| Formula | Symmetry | Case | Method | Result |
|---|---|---|---|---|
| Lu2IrH3I2 | Cm | - | r2SCAN+D3 | density 8.30 g/cm³; states at Fermi level 0.188 per eV per atom |
| rhombohedral potassium niobate | - | uniaxial strain ∥ [0001]: +0.5% | PET-OMAD-S (machine-learned potential) | energy relative to the unstrained cell 0.202 meV/atom; uniaxial stress, positive in tension 0.985 GPa |
| TaNbB2 | P4/mmm | - | r²SCAN | formation energy -0.70 eV/atom |
| PbAs2O6 | P-31m | - | PET-OMAD-S (machine-learned potential) | bulk modulus 117 GPa |
| CsTlF3 | Fm-3m | - | r2SCAN+rVV10 | density 6.12 g/cm³; cohesive energy 3.63 eV/atom |
| W2Te3Se | Pmn21 | - | HSE | calculated band gap 0.00 eV |
| Ti2CGe MAX phase | P63/mmc | - | GGA-PBEsol | density of states within about 0.2 eV of the Fermi level 0.396 states/eV per atom |
| Li2PdSn | F-43m | - | r²SCAN | formation energy -0.59 eV/atom |
| VCoB8 | P2/m | - | r²SCAN | largest atomic moment 0.46 μB; magnetisation 0.06 T; size of the spin polarisation at Fermi level 27 %; lead of parallel spins over the best other order 11 meV per magnetic atom |
| CaMgAg6 | P4/mmm | - | r²SCAN | magnetic moment 0.00 μB/atom |
| SrBiS2Br | Pnma | - | r2SCAN+rVV10 | density 5.27 g/cm³; energy above competing phases 24 meV/atom; cohesive energy 3.86 eV/atom |
| HfZrRu2H6 | Amm2 | - | r²SCAN | formation energy -0.44 eV/atom |
| Cd3MnSe4 | Pmn2_1 | - | r²SCAN | formation energy -0.80 eV/atom |
| NaSrTiRuO6 | C2/m | - | r2SCAN+rVV10 | magnetic moment 0.00 μB/atom |
| α-iron(III) fluoride | - | start: r²SCAN | DFT (r2SCAN) | band gap of the r2SCAN run from which G0W0 starts 2.97 eV |
| Ti3ZnC2 MAX phase | - | - | r²SCAN | density 5.14 g/cm³; cohesive energy 5.90 eV/atom; states at Fermi level 0.33 per eV per atom |
| Heusler Ni2ZrGa | - | - | r²SCAN | density 8.30 g/cm³; energy above competing phases 66 meV/atom; cohesive energy 5.00 eV/atom; states at Fermi level 0.80 per eV per atom |
| Sc3AlO3N2 | P3m1 | - | r²SCAN | density 4.06 g/cm³; cohesive energy 6.68 eV/atom |
| Cd2ZnSe3 | I-4m2 | - | GGA-PBEsol | hole mass (harmonic mean over directions) 0.157 m_e; shear modulus (Hill average) 18.48 GPa; Young's modulus (Hill average) 49.96 GPa; elastic constant C11 85.63 GPa; elastic constant C12 32.51 GPa |
| lanthanum trihydride (LaH3) | Fm-3m | - | r²SCAN | volume 10.8 Å³/atom |
| K2Pb2Ge2O7 | P-3 | - | a calculation of effective masses (r2SCAN on HSE06's structure, without spin-orbit coupling) | mean hole mass in r2SCAN 3.66 mₑ; density-of-states mass of the electrons 0.99 mₑ; electron mass in the lightest direction 0.49 mₑ; electron mass in the heaviest direction 1.10 mₑ; electrons' distance to the next band at their edge 1.96 eV; density-of-states mass of the holes 6.12 mₑ |
| TiSnSe4 | P2/m | 2D sheet, 2 ML | LDA | cleavage energy 0.24 J/m2 |
| Tl3InCl4 | R-3m | - | HSE | calculated band gap 2.32 eV |
| KHg2 | Imma | - | r²SCAN | least plasma energy over polarisations 3.85 eV; share of sunlight that a flat surface absorbs 50 %; plasmonic quality −ε1/ε2 at 555 nm 0.00; reflectance at 555 nm 22 %; transmittance of daylight through a film 10 nm thick 57 %; contrast of the reflectance between polarisations at 555 nm 30 points |
| GdFe3CoB | P6/mmm | - | r²SCAN | density 8.27 g/cm³; energy above competing phases 78 meV/atom; cohesive energy 4.98 eV/atom; states at Fermi level 0.79 per eV per atom |
| CsRbO | F-43m | -1.5% biaxial strain parallel to (001) | GGA-PBEsol | static dielectric constant 12.1 |
| AlBN2 | P3m1 | - | LDA | calculated band gap 4.03 eV |
| Ti2CuGa | I4/mmm | on the lattice of Ti2CuAl | GGA-PBE | magnetic moment 0.19 μB/atom |
| PtSnSe | Pca2_1 | - | r²SCAN | volume 21.0 Å³/atom |
| BaAu4Cd2 | I4/mmm | - | r2SCAN, quasi-harmonic to first order | mean linear thermal expansion at 300 K by r2SCAN 25.0 10⁻⁶/K; mean Grüneisen parameter at 300 K by r2SCAN 3.09; thermal pressure coefficient at 300 K by r2SCAN 5.77 MPa/K |
| Mo3B2 | P4/mbm | - | anisotropic Eliashberg theory in PBEsol | superconducting temperature by anisotropic Eliashberg theory 5.1 K |
| LaCd2Ge2 | P-3m1 | - | GGA-PBEsol | lowest optical phonon at the zone centre (negative if imaginary) 61.17 cm⁻¹; resistivity from phonons at 300 K (in the basal plane) 19.79 μΩ cm; resistivity from phonons at 300 K (along c) 18.76 μΩ cm; electron-phonon coupling constant λ 0.383; electrons' mean free path at 300 K 8.313 nm |